| Formula | Symmetry | Functional | Remark | Result |
|---|---|---|---|---|
| Sr2Au2Bi | P4/mbm | r2SCAN+rVV10 | - | total magnetic moment per formula unit 0.00 μB |
| La2O3 | P63/mmc | DFT (r2SCAN) | - | total magnetic moment per formula unit 0.00 μB |
| Ni₃InGeSi | P-6m2 | DFT (r2SCAN) | - | magnetic moment 0.00 μB per formula unit |
| Y₂InGe₂ | P4/mbm | DFT (r2SCAN) | - | net moment per formula unit 0.00 μB |
| Hf₄Co₂CuRh | P4/mmm | MS-PBEl | another spin order may be lower | total magnetic moment 2.55 μB per formula unit |
| Na₃VO₄ | P-1 | DFT (r2SCAN) | - | magnetic moment 0.00 μB per formula unit |
| CrTaC₂ | R-3m | rSCAN | another spin order may be lower | magnetic moment per formula unit 2.33 μB |
| antiperovskite Mn₃PtN | Pm-3m | revTPSS | not the ground state | total magnetic moment 9.90 μB per formula unit |
| Sc2ZnC2 | I4/mmm | DFT (r2SCAN) | - | net moment 0.00 μB per formula unit |
| Li₄Mn₃NbS₈ | R-3m | DFT (r2SCAN) | - | net magnetic moment per formula unit 14.00 μB |
| stolzite (PbWO₄) | - | r2SCANh | - | magnetic moment 0.00 μB per formula unit |
| Sr₃V₂O₈ | R-3c | DFT (r2SCAN) | - | magnetic moment 0.00 μB/formula unit |
| CsNb16Si4Te16 | I4/m | r2SCAN+rVV10 | - | net moment 0.00 μB per formula unit |
| Sc₂Co₃In | P6₃/mmc | DFT (r2SCAN) | - | magnetic moment 3.82 μB per formula unit |
| W₃Mo | Fm-3m | DFT (r2SCAN) | - | net moment 0.00 μB per formula unit |
| MnW₆O₁₂ | R-3 | r2SCANh | - | net moment per formula unit 0.00 μB |